Crystal	Space group	Theory	Remark	Result
Co2NiIn	I4/mmm	PET-OMat-S (machine-learned potential)	-	cell volume V 105.0 Å³; number of formula units Z 2
kotulskite (palladium monotelluride)	P6₃/mmc, #194	DFT (PBEsol)	-	volume of the conventional unit cell 84.07 Å³; number of atoms in the cell 4
barium molybdenum selenide (BaMoSe₄)	I4₁/a, #88	r2SCAN meta-GGA	-	unit cell volume (Z = 4) 779.6 Å³; volume per atom 32.48 Å³
Mn₂Fe₃Ni₂ intermetallic	C2/m, #12	MEAM (force field)	not the ground state	cell volume V (14 atoms) 164.8 Å³
ordered ReAl₀.₅Ga₀.₅Si	Pmma, #51	r2SCAN meta-GGA	-	unit cell volume 162.6 Å³; number of atoms in the cell 12
K₂Te (potassium telluride)	P6₃/mmc, #194	DFT (PBEsol)	-	volume of the conventional unit cell (6 atoms) 218.7 Å³
NbCo₄Al intermetallic	F-43m, #216	DFT-LDA	-	unit cell volume 275.2 Å³; number of formula units Z 4; volume per atom 11.47 Å³
vanadium gallium carbide (V₁₀Ga₆C)	P-31m, #162	r2SCAN meta-GGA	-	cell volume 225.8 Å³; number of atoms in the cell 17
chromium molybdenum nitride (CrMoN₂)	P4/mmm, #123	AM05	-	unit cell volume (4 atoms) 37.19 Å³; volume per atom 9.298 Å³
ZrSi3	Pm-3m	DFT-LDA	-	cell volume V 60.56 Å³; number of formula units Z 1
TiGeSi	C2/c	DFT-LDA	-	cell volume (12 atoms) 172.2 Å³
Mo (molybdenum)	P6₃/mmc, #194	MACE-MPA-0 (machine-learned potential)	-	unit-cell volume (2 atoms) 32.40 Å³